Computed values

Within r2SCAN+U, Mn16O31F in Fmm2 is found to have a cell volume of 1797 Å³ and a number of formula units Z of 4.
Within r²SCAN, tetragonal Cu1 Mg4 Pt1 in I422, #97 is found to have a unit cell volume of 217.8 Å³ and a number of atoms in the cell of 12.
Within r²SCAN, triclinic Si5 Y1 in P-1, #2 is found to have a volume of the conventional unit cell (Z = 12) of 1485 Å³.
Within GGA-PBE, cubic Pd3 Sb4 Sc4 in P-43m, #215 is found to have a unit cell volume of 249.0 Å³ and a number of atoms in the cell of 11.
Within r²SCAN, cubic Al3 Co4 Fe1 in Im-3m, #229 is found to have a unit-cell volume (16 atoms) of 180.5 Å³ and a volume per atom of 11.28 Å³.
monoclinic Ge1 Mo1 Si5 W2 in C2, #5 was studied in PET-MAD-S 1.6 (machine-learned potential), where its unit-cell volume (Z = 2) equals 243.5 Å³.
Within LAK, K3P in P63cm is found to have a volume of the unit cell (24 atoms) of 819.6 Å³.
Within r²SCAN, HgCd2 in I4/mmm is found to have a unit cell volume of 136.9 Å³ and a number of atoms in the cell of 6.
rhombohedral Al1 As4 In4 Sb1 in R3m, #160 was studied in mBEEF, where its cell volume V (hexagonal axes) equals 857.5 Å³ and its number of formula units Z equals 3.
Within N12, tetragonal C3 Hf3 N2 Nb2 in I4/mmm, #139 is found to have a unit cell volume of 223.9 Å³ and a number of atoms in the cell of 20.
Within PET-OMat-S (machine-learned potential), trigonal zinc silicon nitride (ZnSiN2) in P3m1, #156 is found to have a conventional cell volume (Z = 1) of 43.09 Å³ and a volume per atom of 10.77 Å³.
Within PET-OMAD-S (machine-learned potential), Ge3Si3N8 in R3 is found to have a unit cell volume (hexagonal axes) of 438.3 Å³ and a number of atoms in the cell of 42.
rhombohedral Bi2 Cu4 S5 in R-3m, #166 was studied in r²SCAN, where its conventional cell volume (hexagonal axes) equals 635.2 Å³ and its number of atoms in the cell equals 33.
Within GGA-PBEsol, tetragonal Pb5 S4 Se1 in I-4m2, #119 is found to have a volume of the unit cell of 713.0 Å³, a number of formula units Z of 2 and a volume per atom of 35.65 Å³.
trigonal Li14 Mn2 O9 in P-3, #147 was studied in r²SCAN, where its unit-cell volume (Z = 1) equals 232.0 Å³.
Within GGA-PBE, CsCl-type TaW is found to have a volume of the unit cell of 34.06 Å³ and a number of atoms in the cell of 2.
Within r²SCAN, tetragonal Ag4 Cu2 O8 Pb1 in I4/mmm, #139 is found to have a unit cell volume of 458.1 Å³ and a number of formula units Z of 2.
Within PBE+U, trigonal Cs2 Ni4 O7 in P-31m, #162 is found to have a unit-cell volume (13 atoms) of 177.3 Å³.
Within EAM (force field), Ni2AgCu3 in P4/mmm (remark: doubtful: it relaxed to a cell whose proportions differ from the given one's by over 8%) is found to have a volume of the unit cell of 76.12 Å³ and a number of formula units Z of 1.
Within HSE12s, monoclinic As2 Ba4 Br1 Cl1 in P2/m, #10 is found to have a conventional cell volume of 304.1 Å³ and a number of formula units Z of 1.
orthorhombic C4 Co1 Pr2 in Ibam, #72 was studied in GGA-PBE, where its unit-cell volume equals 411.0 Å³ and its number of formula units Z equals 4.
rhombohedral Cd1 Mn1 Te2 in R3m, #160 was studied in GGA-PBEsol (remark: not the ground state), where its unit cell volume (hexagonal axes) equals 387.1 Å³ and its number of atoms in the cell equals 12.
Within rev-vdW-DF2, rhombohedral scandium chloride (ScCl3) in R-3, #148 is found to have a conventional cell volume (hexagonal axes) of 615.4 Å³ and a number of formula units Z of 6.
Within LDA, monoclinic Al1 As1 Ga3 P1 Sb2 in Pm, #6 is found to have a conventional cell volume (8 atoms) of 193.6 Å³.
monoclinic Ba3 Ga1 N3 in P2_1/c, #14 was studied in HSEsol, where its volume of the conventional unit cell equals 539.0 Å³ and its number of formula units Z equals 4.
Within r²SCAN, BaSr2Al4 in Immm is found to have a cell volume V (14 atoms) of 462.4 Å³ and a volume per atom of 33.03 Å³.
inverse spinel nickel ferrite in P4_122, #91 was studied in r2SCANh, where its cell volume V (Z = 4) equals 286.7 Å³.
tetragonal O4 S2 Zr3 in I4/mmm, #139 was studied in r²SCAN, where its unit cell volume (18 atoms) equals 231.1 Å³.
trigonal Cd8 S5 Se3 in P3m1, #156 was studied in PBE+D3(BJ), where its volume of the unit cell (16 atoms) equals 422.5 Å³.
orthorhombic Mn1 O6 Pt3 in Cmmm, #65 was studied in GGA-PBEsol (remark: not the ground state), where its cell volume V (Z = 2) equals 225.3 Å³.
Within PBE+D3(BJ), hexagonal Nb1 S1 Se1 in P-6m2, #187 is found to have a unit cell volume of 119.5 Å³ and a number of atoms in the cell of 6.
TiOBr in Pmmn was studied in HSEsol, where its unit-cell volume equals 114.8 Å³ and its number of atoms in the cell equals 6.